DFT results

1. monoclinic TiCo2Se3 in P21/m, V_Se⁰ (next to 2 Co and 2 Ti), cell size N_atoms = 24: r2SCAN+rVV10 DOS within ~0.4 eV of EF 0.424 states/eV per atom, spin polarization near the Fermi level -60.43 %, net spin magnetic moment per cell 13.18 μB, highest spin magnetic moment among all atomic sites 1.908 μB
2. trigonal MgCd3SeTe3 in P3m1: LAK reciprocal of the direction-averaged inverse hole effective mass 0.333 m0
3. monoclinic Ba6PtSb2N in P21/c: r2SCAN+rVV10 Ba 5d PDOS at EF (states/eV/Ba atom) 0.33, Pt 5d PDOS at EF (states/eV/Pt atom) 0.010, Sb 5s PDOS at EF (states/eV/Sb atom) 0.015, Sb 5p PDOS at EF (states/eV/Sb atom) 0.082, N 2p PDOS at EF (states/eV/N atom) 0.092
4. rhombohedral CaLa2Pt9 in R-3m: r2SCAN meta-GGA resistivity × MFP, worst axis 32.9 ×10⁻¹⁶ Ω m²
5. tetragonal Cs3SnCl7 in P4/mbm: r2SCAN+rVV10 Cl 3p-band center vs. VBM (occupied states) -1.71 eV
6. cadmium sulfide (10-10)/tantalum diboride interface: r2SCAN with HSE06 band edges (remark: this method failed a lab check: a barrier's change between two contacts on one III–V crystal; this method failed a lab check: a barrier's change between two nitrides or other such compounds on Si or Ge) Schottky barrier Φn -0.174 eV, Schottky barrier Φp 2.34 eV
7. tetragonal RuPdAl2 in P4/mmm, ruthenium-99 Mössbauer spectra: r2SCAN meta-GGA Ru isomer shift δ (vs. Ru metal) -0.45 mm/s, Ru quadrupole coupling constant 0.34 mm/s, Ru-site Vzz 4.37 ×10²¹ V/m², ruthenium electric field gradient (EFG) asymmetry parameter 0.00
8. tetragonal TiAu2 in I4/mmm: BEEF-vdW formation energy -0.4 eV per atom